MoSiSe2S2 (P3m1)
functional: DD-RSH-CAM with spin-orbit coupling
theoretical E<sub>gap</sub>: 0.6 eV

Tb2Te2S (R-3m)
functional: HSE06+D3
cell volume per atom: 29 Å³/atom

triclinic Mo<sub>9</sub>Ni<sub>7</sub>P<sub>6</sub> (P-1)
functional: r2SCAN meta-GGA
E<sub>form</sub>: -0.5 eV per atom

trigonal Fr<sub>3</sub>Cm(PO<sub>4</sub>)<sub>2</sub> (P-3m1)
functional: r2SCAN meta-GGA
splitting between the top valence band and the next same-spin band: 0.13 eV

orthorhombic La<sub>4</sub>ZnSn<sub>8</sub> (Pmm2)
functional: r2SCAN meta-GGA
elastic constant C<sub>44</sub>: 36.8 GPa
elastic constant C<sub>55</sub>: 40.0 GPa
elastic constant C<sub>66</sub>: 48.1 GPa

tetragonal MgZr<sub>2</sub>Au (P4mm)
functional: r2SCAN meta-GGA
principal EFG component V<sub>zz</sub> at the Mg site: -0.33 ×10²¹ V/m²
EFG asymmetry parameter η at the Mg site: 0.00
size of the Mg NMR quadrupolar coupling C<sub>Q</sub>: 1.59 MHz
highest-frequency Mg NQR line: 0.476 MHz

trigonal BaSb(PO<sub>4</sub>)<sub>2</sub> (P-3)
functional: r2SCAN meta-GGA
P 3p orbital occupancy per atom: 1.0
mean energy of the filled phosphorus 3p states measured from the valence band edge: -7.01 eV
O 2p orbital occupancy per atom: 5.0
mean energy of the filled oxygen 2p states measured from the valence band edge: -4.81 eV

amorphous SiC<sub>0.121</sub>N<sub>0.394</sub> (density 2.588 g/cm³)
functional: r2SCAN+rVV10
remark: a learned potential made the glass
constant-volume specific heat (harmonic approximation, 500 K): 0.912 J/(g K)
constant-volume specific heat (harmonic approximation, 600 K): 0.956 J/(g K)

tetragonal RbCaCl<sub>3</sub> (rubidium calcium trichloride) (P4/mbm), (101) surface plane, 8.7 Å thick film
functional: DFT-LDA
surface ionization energy: 7.2 eV

MnCo3Ga4 (P4/mmm)
functional: r2SCAN meta-GGA
site-resolved magnetic moment (Mn): 3.19 Bohr magnetons

monoclinic Li<sub>3</sub>La<sub>2</sub>PaSe<sub>6</sub> (C2/m)
functional: r2SCAN+rVV10
cell volume per atom: 25 Å³/atom

hexagonal SmZnGa (P6<sub>3</sub>/mmc)
functional: r2SCAN meta-GGA
Sm 5d orbital occupancy per atom: 2.3
occupied Sm 5d band center relative to the Fermi level: -2.05 eV
Zn 3d orbital occupancy per atom: 9.9
occupied Zn 3d band center relative to the Fermi level: -7.40 eV
Ga 4s orbital occupancy per atom: 1.3
occupied Ga 4s band center relative to the Fermi level: -6.44 eV

film of a-PrScO<sub>3</sub> on gallium nitride
functional: r2SCAN with hybrid band edges
remark: a learned potential made the glass; this method failed a lab check: barrier for electrons; 4f levels left out
CBM of PrScO<sub>3</sub> relative to GaN: 1.521 eV

tetragonal Mg<sub>3</sub>TaIr<sub>4</sub> (P4/mmm)
functional: r2SCAN meta-GGA
spectral position of the reflectivity minimum: 650 nm
reflectance at the local minimum of the reflection spectrum: 50 %

monoclinic Co<sub>2</sub>Zn (C2/m)
functional: r2SCAN with spin–orbit coupling
spin contribution to the magnetization: 1.12 T

cubic TaNiCuAl (F-43m)
functional: r2SCAN meta-GGA
unscreened Drude plasma energy: 4.76 eV
lowest plasmon energy: 17.06 eV
interband transition threshold: 0.35 eV
absorptance averaged over the solar spectrum in the opaque limit: 48 %
visible light transmittance of a 10 nm film: 26 %
average imaginary part of the interband relative permittivity (800–2500 nm): 21

Mo<sub>3</sub>B<sub>2</sub>(110)/hafnium disulfide (0001) stack
functional: r2SCAN+rVV10
shortest distance across the interface: 2.41 Å
interface dipole: -0.269 eV

trigonal KSrYCl<sub>6</sub> (P-31c)
functional: HSE06 hybrid DFT
theoretical direct gap E<sub>g</sub>^dir: 6.73 eV
theoretical SOC-corrected band gap: 6.66 eV

rhombohedral Mn<sub>3</sub>GaVSe<sub>8</sub> (R3m)
functional: HSE06 hybrid DFT
theoretical E<sub>gap</sub>: 0.0 eV

monoclinic In<sub>2</sub>Sn<sub>2</sub>Se<sub>5</sub> (C2/m)
functional: r2SCAN+rVV10
electron affinity E<sub>EA</sub> of the free-standing monolayer: 4.52 eV
single-layer thickness (outermost atoms, center to center): 6.75 Å
bulk interlayer spacing: 9.19 Å
shortest interlayer contact distance d<sub>min</sub>: 3.44 Å

PbZnSe2 (Pmn21)
functional: DFT (PBEsol)
cell volume per atom: 27 Å³/atom

GaAl4As3Bi2 (R3m), on the lattice of GaAl4As3Sb2
functional: HSE06 hybrid DFT
theoretical E<sub>gap</sub>: 0.4 eV

monoclinic Ga<sub>2</sub>PSb (Cm)
functional: DFT (PBEsol)
lowest optical phonon frequency at Γ (imaginary shown as negative): 45.68 cm^-1

triclinic KTlRe<sub>2</sub>O<sub>8</sub> (P-1)
functional: r2SCAN meta-GGA
volumetric mass density: 5.84 g/cm^3
energy above the convex hull of competing phases: 1 meV atom⁻¹
energy of cohesion: 5.25 eV per atom